Computed values

When AuLiS (Fddd) (for T = 300 K) is calculated with r2SCAN, the frequency at 50% cumulative lattice thermal conductivity for 100 nm grains is 37 cm⁻¹ and the frequency at 90% cumulative lattice thermal conductivity for 100 nm grains is 119 cm⁻¹.
We ran r2SCAN on Ba3Pd2Au4 (C2/m) and found that its elastic constant C<sub>44</sub> is 17.3 GPa, its elastic constant C<sub>55</sub> is 22.2 GPa, its elastic constant C<sub>66</sub> is 17.4 GPa, its elastic constant C<sub>15</sub> is -9.4 GPa, its elastic constant C<sub>25</sub> is -18.1 GPa and its elastic constant C<sub>35</sub> is -10.0 GPa.